First-principles data

We ran r2SCAN on mercury selenide (HgSe) (P42/mnm) and found that its conventional cell volume (Z = 4) is 250.2 Å³ and its volume per atom is 31.28 Å³.
We ran r2SCAN on ScZn2Te3Cl (P-6m2) and found that its conventional cell volume is 169.6 Å³ and its number of formula units Z is 1.
We ran r2SCAN+rVV10 on SrLuAuSe3 (P21/m) and found that its conventional cell volume (12 atoms) is 297.4 Å³.
When rubidium palladium oxide (Rb2PdO2) (Immm) is calculated with r2SCAN, the conventional cell volume is 189.7 Å³ and the number of formula units Z is 2.
When MgCdS2 (P4/mmm) is calculated with r2SCAN, the conventional cell volume (4 atoms) is 76.56 Å³ and the volume per atom is 19.14 Å³.
When BaSi2S5 (I-42d) is calculated with r2SCAN, the conventional cell volume (64 atoms) is 1620 Å³.
We ran r2SCAN+rVV10 on Lu3H2Te3F (P-6m2) and found that its conventional cell volume (9 atoms) is 168.7 Å³ and its volume per atom is 18.74 Å³.
We ran MACE-MPA-0 (machine-learned potential) on willemite-II Si3N4 and found that its conventional cell volume is 273.0 Å³ and its number of formula units Z is 4.
When intermetallic CuAuAg4 (C2/m) is calculated with LDA, the conventional cell volume (12 atoms) is 185.6 Å³.
We ran r2SCAN+rVV10 on potassium neptunium bromide (K3NpBr6) (P21/c) and found that its conventional cell volume is 712.6 Å³ and its number of formula units Z is 2.
When NaUIBr4 (C2/m) is calculated with r2SCAN+U, the conventional cell volume is 1192 Å³ and the number of formula units Z is 4.
We ran r2SCAN on intermetallic ZrPd2Cu (I4/mmm) and found that its conventional cell volume is 124.0 Å³ and its number of atoms in the cell is 8.
When tantalum nickel silicide (TaNiSi) (F-43m) is calculated with PET-OMat-S (machine-learned potential), the conventional cell volume is 181.1 Å³, the number of atoms in the cell is 12 and the volume per atom is 15.09 Å³.
When strontium nickel palladium selenide (Sr4Ni3PdSe8) (C2/m) is calculated with SevenNet-0 (machine-learned potential) (remark: doubtful: it relaxed to a cell whose proportions differ from the given one's by over 8%), the conventional cell volume (Z = 2) is 822.0 Å³.
We ran r2SCAN+U on strontium cobalt oxide (Sr2Co2O5) (Pm) and found that its conventional cell volume (Z = 2) is 244.3 Å³.
When TlI-type TlBr is calculated with r2SCAN+rVV10, the conventional cell volume is 261.4 Å³ and the number of atoms in the cell is 8.
When C (R-3m) is calculated with rev-vdW-DF2, the conventional cell volume (hexagonal axes) is 107.5 Å³ and the number of atoms in the cell is 12.
When Mg5CuO6 (C2/m) is calculated with MACE-MPA-0 (machine-learned potential), the conventional cell volume (24 atoms) is 232.7 Å³.
We ran PBEsol on Rb2CaZn2Se2S2 (Cm) and found that its conventional cell volume is 464.5 Å³, its number of formula units Z is 2 and its volume per atom is 25.81 Å³.
We ran r2SCAN on In2Ga5P3Bi4 (R3m) and found that its conventional cell volume (hexagonal axes, Z = 3) is 1190 Å³.
When SnSi3O8 (C2) is calculated with MACE-MPA-0+D3(BJ) (machine-learned potential), the conventional cell volume is 363.3 Å³ and the number of formula units Z is 2.
We ran PBEsol on SrPbO3 (R-3) and found that its conventional cell volume (hexagonal axes, 30 atoms) is 473.8 Å³.
We ran LDA on lead titanium fluoride (PbTiF6) (Fm-3m) and found that its conventional cell volume (Z = 4) is 613.1 Å³.
We ran r2SCAN on V5NiRh2 (P-4m2) and found that its conventional cell volume is 104.6 Å³ and its number of formula units Z is 1.
We ran BEEF-vdW on NiWSe4 (P2/c) and found that its conventional cell volume (12 atoms) is 239.5 Å³.
We ran HSE06 on iron cobalt platinum nitride (FeCo2PtN) (P4/mmm) and found that its conventional cell volume is 57.57 Å³, its number of atoms in the cell is 5 and its volume per atom is 11.51 Å³.
We ran PET-OMAD-S (machine-learned potential) on titanium oxide (TiO2) (P3121) and found that its conventional cell volume is 176.4 Å³ and its number of atoms in the cell is 9.
When Au2SbSe3 (P-1) is calculated with r2SCAN+rVV10, the conventional cell volume is 299.0 Å³ and the number of atoms in the cell is 12.
When LiPdIn2 (Fm-3m) is calculated with vdW-DF, the conventional cell volume is 317.8 Å³, the number of atoms in the cell is 16 and the volume per atom is 19.86 Å³.
When RbGeBi (P63mc) is calculated with r2SCAN+D3(BJ), the conventional cell volume is 214.0 Å³ and the number of atoms in the cell is 6.
When SrMn2Sb2O7 (R32) is calculated with PBE+U, the conventional cell volume (hexagonal axes) is 657.0 Å³ and the number of atoms in the cell is 36.
When intermetallic Ba4ZnAu (P4/mmm) is calculated with HSE06, the conventional cell volume (Z = 1) is 270.4 Å³.